| Formula | Space group | System | Theory | Remark | Result |
|---|---|---|---|---|---|
| YMnGe3 | P63/mmc | - | r²SCAN | - | magnetic moment on the manganese atom 3.22 μ_B; magnetic moment on the germanium atom -0.04 μ_B |
| Ti4SnC2Se | P-6m2, hexagonal | Va_C⁰, 32-atom cell, from the pure elements | MACE-MPA-0 (machine-learned potential) | - | defect formation energy 2.83 eV |
| palladium dioxide (PdO2) | P6_3mc, hexagonal | at 300 K | r²SCAN+rVV10 | - | median phonon group velocity (heat-carrying modes, minimum-κ direction) 1.0 km s⁻¹; median relaxation time of heat-carrying phonons along the lowest-κ direction 41 ps |
| BaLa2Ge2S8 | Cc | - | r²SCAN | - | index of refraction (polarization at polar angle 68° from z, azimuth 0° from x) 2.262; refractive index nb (E ∥ b) 2.280; index of refraction (polarization at polar angle 22° from z, azimuth 180° from x) 2.326 |
| wurtzite beryllium oxide | P6_3mc, hexagonal | valence-band holes | HSE06 + spin-orbit coupling | - | maximum S²σ/τ at 300 K 16 ×10¹⁰ W/(m K² s); maximum S²σ/τ at 600 K 44 ×10¹⁰ W/(m K² s); maximum S²σ/τ at 900 K 70 ×10¹⁰ W/(m K² s) |
| roterbärite (BiCuPdSe3) | - | Ni_Cu | r²SCAN with HSE06 band edges | further charges may be stable | zero-phonon line for hole capture in charge state 0 0.65 eV; relaxation energy for hole capture in charge state 0 0.08 eV; peak photon energy emitted if hole capture by the 0 charge state is radiative 0.57 eV; emission FWHM at 300 K for hole capture in charge state 0 0.15 eV |
| Co3Pd | P-6m2, hexagonal | spins ferromagnetic | WC | - | ΔEf 0.09 eV atom⁻¹ |
| Pb4HgSe5 | I4/mmm | - | WC | - | average DOS within approximately ±0.2 eV of the Fermi level 0.072 states/eV per atom |